Task: estimate the r²SCAN result for Mo4Cr2Zn3C3 (space group C2/c).
Answer: distance to the convex hull 125 meV per atom, cohesion energy 4.73 eV per atom, D(E_F) 0.40 per eV per atom, γ_band 11.3 mJ/(mol K²) and mass per unit volume 7.88 g/cm³

Task: estimate the r²SCAN result for TaFePd14 (space group P4/mmm).
Answer: distance to the convex hull 36 meV per atom, cohesion energy 4.58 eV per atom, D(E_F) 0.82 per eV per atom, γ_band 30.9 mJ/(mol K²), mass per unit volume 12.03 g/cm³ and ΔE_f with SOC -0.201 eV per atom

Task: estimate the r2SCAN+U result for Rb2Cu3FeF12 (space group C2/m).
Answer: distance to the convex hull 3 meV per atom, D(E_F) 0.07 per eV per atom, γ_band 3.1 mJ/(mol K²) and mass per unit volume 4.01 g/cm³

Q: What does r²SCAN give for V2IrN (space group R-3m)?
A: The distance to the convex hull is 64 meV per atom, the cohesion energy is 6.23 eV per atom, the D(E_F) is 0.51 per eV per atom, the γ_band is 4.76 mJ/(mol K²), the mass per unit volume is 11.37 g/cm³ and the ΔE_f with SOC is -0.917 eV per atom.

Task: estimate the r2SCAN+U result for La4Ni3FeO12 (space group P-1).
Answer: distance to the convex hull 2 meV per atom, D(E_F) 0.12 per eV per atom, γ_band 5.6 mJ/(mol K²) and mass per unit volume 7.03 g/cm³

Task: estimate the PBEsol+DMFT result for the (110) Ni3Cu surface (space group P4/mmm) (3.5 Å thick layer).
Answer: electronic heat capacity coefficient 157.24 mJ/(mol K²)

Task: estimate the r2SCAN+rVV10 result for RbPbPS4 (space group P212121).
Answer: constant-volume heat capacity at 50 K 65.1 J/(mol K), constant-volume heat capacity at 100 K 105.0 J/(mol K), constant-volume heat capacity at 200 K 140.7 J/(mol K), constant-volume heat capacity at 298 K 155.4 J/(mol K), constant-volume heat capacity at 600 K 169.4 J/(mol K) and constant-volume heat capacity at 1000 K 172.2 J/(mol K)

Task: estimate the r²SCAN result for HfMn4B2 (space group Cmmm).
Answer: distance to the convex hull 108 meV per atom, cohesion energy 4.87 eV per atom, D(E_F) 0.39 per eV per atom, γ_band 6.51 mJ/(mol K²), mass per unit volume 8.72 g/cm³ and ΔE_f with SOC -0.351 eV per atom

Q: What does r²SCAN give for Ag2Te (space group P212121)?
A: The distance to the convex hull is 8 meV per atom, the cohesion energy is 2.76 eV per atom, the D(E_F) is 0.013 per eV per atom, the γ_band is 0.09 mJ/(mol K²), the mass per unit volume is 8.22 g/cm³ and the ΔE_f with SOC is -0.090 eV per atom.
As measured, Ag2Te (P21/c) has a cohesive energy of 2.82 eV per atom (heats of formation). As measured, Ag2Te (hessite, P21/c) has a density of 8.4 g/cm³ (calculated from X-ray cell). As measured, Ag2Te (orthorhombic) has a formation enthalpy of -36 kJ/mol (298 K).

Q: What does r²SCAN give for Rh5Sn (space group C2/m)?
A: The distance to the convex hull is 54 meV per atom, the cohesion energy is 5.22 eV per atom, the D(E_F) is 1.25 per eV per atom, the γ_band is 17.64 mJ/(mol K²), the mass per unit volume is 11.96 g/cm³ and the ΔE_f with SOC is -0.137 eV per atom.

Task: estimate the r²SCAN result for TiNi2Rh (space group P4/mmm).
Answer: distance to the convex hull 0.0 meV per atom, cohesion energy 5.41 eV per atom, D(E_F) 0.46 per eV per atom, γ_band 4.36 mJ/(mol K²) and mass per unit volume 9.03 g/cm³

Task: estimate the r²SCAN result for LaIrPdSn2 (space group P4/nmm).
Answer: distance to the convex hull 0.0 meV per atom, cohesion energy 5.13 eV per atom, D(E_F) 0.57 per eV per atom, γ_band 6.70 mJ/(mol K²), mass per unit volume 9.99 g/cm³ and ΔE_f with SOC -0.784 eV per atom